According to r2SCAN, the (100) surface plane of Sr2AgCuO4 in P4/mmm, tetragonal (terminated by a half layer of SrAg over 2 O) has a displacement of surface strontium atoms away from the middle of the slab of -0.42 Å and a displacement of surface silver atoms away from the middle of the slab of -0.07 Å.

At the r²SCAN+rVV10 level, the (100) surface plane of IrSbSe4 in C2/m, monoclinic (terminated by Se over Se and IrSb) shows a displacement of surface selenium atoms away from the middle of the slab of 0.00 Å.

At the r²SCAN+U level, the (100) surface plane of Ba2NiWO6 (barium nickel tungstate) in Fm-3m, cubic (terminated by a half layer of Ba over O) shows a displacement of surface barium atoms away from the middle of the slab of -0.23 Å.

At the r²SCAN+rVV10 level, the (10-12) surface plane of SrCuSb in P6_3/mmc, hexagonal (terminated by CuSb over 2 Sr) shows a displacement of surface copper atoms away from the middle of the slab of -0.31 Å and a displacement of surface antimony atoms away from the middle of the slab of 0.01 Å.

According to r2SCAN, the (0001) surface plane of low-temperature phase manganese bismuth (terminated by a half layer of Bi over Mn) has a displacement of surface bismuth atoms away from the middle of the slab of 0.06 Å.

According to r2SCAN, the (101) surface plane of Ba2PdO3 in Immm, orthorhombic (terminated by Ba over O) has a displacement of surface barium atoms away from the middle of the slab of -0.16 Å.

According to r2SCAN, the (001) surface of BaPd2As2 in P4/mmm (ending in half a plane of Ba over As) has a displacement of surface barium atoms away from the middle of the slab of -0.56 Å.

According to r2SCAN, the (210) surface plane of EuAl2Ge in Pnma, orthorhombic (terminated by Al over Ge) has a displacement of surface aluminum atoms away from the middle of the slab of -0.02 Å.

According to r2SCAN, the (111) surface plane of D03 Cu3Sn (terminated by a half layer of Sn over Cu) has a displacement of surface tin atoms away from the middle of the slab of -0.11 Å.

According to r2SCAN, the (110) surface plane of SnWO4 (tin tungstate) in Pnna, orthorhombic (terminated by O over O, O, W and O) has a displacement of surface oxygen atoms away from the middle of the slab of 0.07 Å.

At the r2SCAN level, the (010) surface plane of SrSn4 in Cmcm, orthorhombic (terminated by 2 Sn over Sr) shows a displacement of surface tin atoms away from the middle of the slab of -0.19 Å.

According to r2SCAN, the (010) surface plane of Ag3(NO3)2(N3) in Cmc2_1, orthorhombic (terminated by N over NO4) has a displacement of surface nitrogen atoms away from the middle of the slab of -0.22 Å.

At the r2SCAN level, the (001) surface plane of TmTaO4 (thulium tantalate) in P2/c, monoclinic (terminated by a half layer of O over O) shows a displacement of surface oxygen atoms away from the middle of the slab of -0.19 Å.

According to r2SCAN, the (100) surface of fluorite-type CoSi2 in Fm-3m (ending in half a plane of Co over 2 Si) has a displacement of surface cobalt atoms away from the middle of the slab of -0.16 Å.

According to r²SCAN+U, the (10-11) surface plane of calcite-type manganese carbonate (terminated by a half layer of MnO2 over CO) has a displacement of surface manganese atoms away from the middle of the slab of -0.30 Å.

At the r2SCAN level, the (211) surface plane of A15 Nb3Au (terminated by Nb over NbAu) shows a displacement of surface niobium atoms away from the middle of the slab of -0.31 Å.

At the r2SCAN level, the (101) surface of GdRhSi in Pnma (ending in Gd2Si over Rh) shows a displacement of surface gadolinium atoms away from the middle of the slab of 0.00 Å and a displacement of surface silicon atoms away from the middle of the slab of -0.12 Å.

At the r2SCAN level, the (010) surface of Ba4Ti3O10 in Fmm2 (ending in BaO over TiO2) shows a displacement of surface barium atoms away from the middle of the slab of -0.01 Å and a displacement of surface oxygen atoms away from the middle of the slab of -0.02 Å.

According to r2SCAN, the (10-11) surface plane of Ni3Sn4 in R-3m, rhombohedral (terminated by Sn over Sn and Ni) has a displacement of surface tin atoms away from the middle of the slab of -0.35 Å.

According to r2SCAN, the (100) surface plane of Ca3Fe3N5 in P-1, triclinic (terminated by N over Ca) has a displacement of surface nitrogen atoms away from the middle of the slab of -0.01 Å.

At the r2SCAN level, the (101) surface of YbPO4 in I41/amd (ending in Yb over 2 O) shows a displacement of surface ytterbium atoms away from the middle of the slab of -0.29 Å.

According to r2SCAN, the (10-10) surface of CoNb3S6 in P6322 (ending in half a plane of Nb2S4 over CoNb2S4) has a displacement of surface sulfur atoms away from the middle of the slab of -0.01 Å and a displacement of surface niobium atoms away from the middle of the slab of -0.28 Å.

According to r2SCAN, the (011) surface plane of Sc3Mg4Al in Immm, orthorhombic (terminated by a half layer of Sc over Mg, Mg, Sc and Al) has a displacement of surface scandium atoms away from the middle of the slab of -0.27 Å.

According to r²SCAN+rVV10, the (010) surface of CuGaTeSe in Cc (ending in Cu over GaTeSe) has a displacement of surface copper atoms away from the middle of the slab of -0.67 Å.